Computed values

- amorphous In–Ge–Te–Se (14 at.% In, 29 at.% Ge, 17 at.% Te and 40 at.% Se): r2SCAN+rVV10 (remark: a learned potential made the glass) harmonic heat capacity (500 K) 0.272 J/(g K), harmonic heat capacity (600 K) 0.273 J/(g K)
- amorphous Sb32Si7Te61: r2SCAN+rVV10 (remark: a learned potential made the glass) harmonic heat capacity (100 K) 0.170 J/(g K), harmonic heat capacity (150 K) 0.188 J/(g K), harmonic heat capacity (200 K) 0.196 J/(g K), harmonic heat capacity (250 K) 0.201 J/(g K), harmonic heat capacity (300 K) 0.203 J/(g K), harmonic heat capacity (400 K) 0.206 J/(g K)
- amorphous Si-La-Zr-O-N (cation ratio Si:La:Zr = 67:20:13, N/(N+O) = 0.35): r2SCAN+rVV10 (remark: a learned potential made the glass) harmonic heat capacity (100 K) 0.189 J/(g K), harmonic heat capacity (150 K) 0.291 J/(g K), harmonic heat capacity (200 K) 0.377 J/(g K), harmonic heat capacity (250 K) 0.447 J/(g K), harmonic heat capacity (300 K) 0.504 J/(g K), harmonic heat capacity (400 K) 0.588 J/(g K)
- amorphous Si57H26N17 at 2.243 g/cm³: r2SCAN+rVV10 (remark: a learned potential made the glass) harmonic heat capacity (100 K) 0.278 J/(g K), harmonic heat capacity (150 K) 0.449 J/(g K), harmonic heat capacity (200 K) 0.596 J/(g K), harmonic heat capacity (250 K) 0.714 J/(g K), harmonic heat capacity (300 K) 0.809 J/(g K), harmonic heat capacity (400 K) 0.943 J/(g K)
- amorphous Si–As–Te (27 at.% Si, 20 at.% As and 53 at.% Te): r2SCAN+rVV10 (remark: a learned potential made the glass) harmonic heat capacity (100 K) 0.181 J/(g K), harmonic heat capacity (150 K) 0.216 J/(g K), harmonic heat capacity (200 K) 0.237 J/(g K), harmonic heat capacity (250 K) 0.249 J/(g K), harmonic heat capacity (300 K) 0.256 J/(g K), harmonic heat capacity (400 K) 0.264 J/(g K)
- amorphous SiNbLaOx (Si:Nb:La = 68:27:5): r2SCAN+rVV10 (remark: a learned potential made the glass; the cells have voids) harmonic heat capacity (100 K) 0.234 J/(g K), harmonic heat capacity (150 K) 0.351 J/(g K), harmonic heat capacity (200 K) 0.446 J/(g K), harmonic heat capacity (250 K) 0.524 J/(g K), harmonic heat capacity (300 K) 0.588 J/(g K), harmonic heat capacity (400 K) 0.682 J/(g K)
- amorphous Ni–Co–Ta (55 at.% Ni, 34 at.% Co and 11 at.% Ta): r²SCAN (remark: a learned potential made the glass; some cells are partly ordered) harmonic heat capacity (500 K) 0.334 J/(g K), harmonic heat capacity (600 K) 0.337 J/(g K)
- amorphous Zr–Ta–Cu–P (51 at.% Zr, 19 at.% Ta, 10 at.% Cu and 20 at.% P): r²SCAN (remark: a learned potential made the glass) harmonic heat capacity (100 K) 0.168 J/(g K), harmonic heat capacity (150 K) 0.210 J/(g K), harmonic heat capacity (200 K) 0.231 J/(g K), harmonic heat capacity (250 K) 0.243 J/(g K), harmonic heat capacity (300 K) 0.250 J/(g K), harmonic heat capacity (400 K) 0.257 J/(g K)
- amorphous SiBPOx (Si:B:P = 44:37:19): r2SCAN+rVV10 (remark: a learned potential made the glass) harmonic heat capacity (500 K) 1.03 J/(g K), harmonic heat capacity (600 K) 1.11 J/(g K)
- amorphous Ge–Te–S (21 at.% Ge, 14 at.% Te and 65 at.% S): r2SCAN+rVV10 (remark: a learned potential made the glass) harmonic heat capacity (100 K) 0.253 J/(g K), harmonic heat capacity (150 K) 0.324 J/(g K), harmonic heat capacity (200 K) 0.368 J/(g K), harmonic heat capacity (250 K) 0.395 J/(g K), harmonic heat capacity (300 K) 0.413 J/(g K), harmonic heat capacity (400 K) 0.433 J/(g K)
- amorphous Sb5Se72Te23: r2SCAN+rVV10 (remark: a learned potential made the glass) harmonic heat capacity (100 K) 0.209 J/(g K), harmonic heat capacity (150 K) 0.237 J/(g K), harmonic heat capacity (200 K) 0.250 J/(g K), harmonic heat capacity (250 K) 0.257 J/(g K), harmonic heat capacity (300 K) 0.261 J/(g K), harmonic heat capacity (400 K) 0.265 J/(g K)
- amorphous aluminum yttrium oxide (Y/(Al+Y) = 0.33): r2SCAN+rVV10 (remark: a learned potential made the glass) harmonic heat capacity (100 K) 0.210 J/(g K), harmonic heat capacity (150 K) 0.341 J/(g K), harmonic heat capacity (200 K) 0.451 J/(g K), harmonic heat capacity (250 K) 0.538 J/(g K), harmonic heat capacity (300 K) 0.606 J/(g K), harmonic heat capacity (400 K) 0.696 J/(g K)